wurtzite InN [P63mc], +3% shear strain between [1-100] and [0001] by HSE06 hybrid DFT → theoretical band gap 0.6 eV [experiment: unstrained InN (wurtzite, P63mc): band gap 0.69 eV (0 K)]
Bi2Ge2S5 [R3m, No. 160] by r²SCAN+rVV10 → density 5.577 g cm⁻³, nearest-neighbor distance averaged over all atoms 2.647 Å, length of lattice vector a 3.880 Å, unit-cell edge length c 49.58 Å, d_avg (S site to first-shell neighbours) 2.787 Å
GeIn2Y5 [I4/mcm, No. 140] by r2SCAN meta-GGA → Y 4d orbital occupancy per atom 1.9, centre of gravity of the occupied Y 4d states with respect to the Fermi energy -1.57 eV, In 5s orbital occupancy per atom 1.1, centre of gravity of the occupied In 5s states with respect to the Fermi energy -5.91 eV, In 5p orbital occupancy per atom 2.5, centre of gravity of the occupied In 5p states with respect to the Fermi energy -1.81 eV
Ti2ReNi2Ga [Cmcm] by r2SCAN meta-GGA → mean atomic volume 14 Å³ per atom
B2Co2Er [I4/mmm, No. 139] by r2SCAN meta-GGA → reflectivity for light of wavelength 450 nm 41 %, reflectivity for light of wavelength 550 nm 47 %, reflectivity for light of wavelength 633 nm 51 %, reflectivity for light of wavelength 650 nm 51 %
O5S2Sm2Ti2 [I4/mmm, No. 139], missing Sm atom, at the defect's most favorable μ limit by r²SCAN with HSE06 band edges (remark: further charges may be stable) → E_form (E_F at midgap) 2.60 eV
Na2Ba2SrAl4F20 [P21/c] by r2SCAN meta-GGA → average partial charge on sodium by Bader partitioning 0.91 e, average partial charge on barium by Bader partitioning 1.77 e, average partial charge on strontium by Bader partitioning 1.77 e, average partial charge on aluminum by Bader partitioning 2.64 e, average partial charge on fluorine by Bader partitioning -0.88 e
Hf3MoN6W2 [R32, No. 155] by DFT (PBEsol) → average DOS within approximately ±0.4 eV of the Fermi level 0.412 states/eV per atom, highest Γ-point phonon frequency of the simulation cell 640.9 1/cm
La2PtCuSn4 [Amm2] by r2SCAN meta-GGA → reflectivity for light of wavelength 450 nm 51 %, reflectivity for light of wavelength 550 nm 51 %, reflectivity for light of wavelength 633 nm 55 %, reflectivity for light of wavelength 650 nm 56 %
Br6Mg2Ni [C2/m, No. 12], substitutional Cl impurity at the Br site (next to 2 Mg and 1 Ni), 1/18 substitution by rVV10 → substitution energy -0.4 eV
ordered Ge0.125Si0.875O2 [P3_121, No. 152] by r2SCAN meta-GGA → O 2p orbital occupancy per atom 5.2, VBM-referenced center of mass of the occupied O 2p partial DOS -2.56 eV
FeSn4 [I4/mmm] by PET-OMat-S (machine-learned potential) → ΔE_f 0.0 eV atom⁻¹
CuMgY2 [P4mm, No. 99], fixed MgY2Ag cell by DFT (PBEsol) (remark: doubtful: two programs disagree under PBEsol) → net magnetization 0.2 μB/atom
Ga7La2Pd [P-4m2, No. 115] by r2SCAN meta-GGA → density 7.26 g cm⁻³
ordered Ba0.5Sr0.5Cu2 [Immm, No. 71] by r2SCAN meta-GGA → ε_2^inter(3 eV) 8.2, ε_2^inter(5 eV) 3.1
CoRhP [Pnma] by r2SCAN meta-GGA → on-site magnetic moment m_Co 0.70 Bohr magnetons, on-site magnetic moment m_Rh 0.08 Bohr magnetons
CdHg2STe2 [P3m1, No. 156] by HSE06 hybrid DFT (remark: doubtful: it includes the strain energy of another functional's geometry) → ΔE_f -0.4 eV atom⁻¹
HRh6Zr2 [Fm-3m, No. 225] by r2SCAN meta-GGA → elastic shear modulus 126 GPa, tensile modulus 320 GPa
C2/c CaAl4O7(100)/Ibam SiSe2(110) interface by r²SCAN+rVV10 → work per unit area to separate the interface into two free surfaces 0.29 J/m^2, closest atomic contact across the interface 2.99 Å, interface dipole potential 0.60 eV
C2Cl3La6N [C2/m, No. 12] by r2SCAN meta-GGA → electronic DOS at the Fermi energy 0.41 per eV per atom
GaAl3N4 [Cm] by r²SCAN+rVV10 → density 4.04 g cm⁻³, signed distance to the hull of all other phases (positive above) 5 meV per atom, cohesive energy 5.61 eV atom⁻¹
B12H12Y [C2/c, No. 15] by r2SCAN meta-GGA (remark: elastically unstable) → density 1.49 g cm⁻³
amorphous C87Si13 at 2.571 g/cm³ by r²SCAN+rVV10 (remark: a learned potential made the glass) → harmonic phonon specific heat at 500 K 1.16 J g⁻¹ K⁻¹, harmonic phonon specific heat at 600 K 1.29 J g⁻¹ K⁻¹
Fe7Ga2Sc3 [R-3m, No. 166] by r2SCAN meta-GGA → Sc 3d orbital occupancy per atom 1.9, centre of gravity of the occupied Sc 3d states with respect to the Fermi energy -1.57 eV, Fe 3d orbital occupancy per atom 6.8, centre of gravity of the occupied Fe 3d states with respect to the Fermi energy -2.27 eV, Ga 4s orbital occupancy per atom 1.2, centre of gravity of the occupied Ga 4s states with respect to the Fermi energy -6.90 eV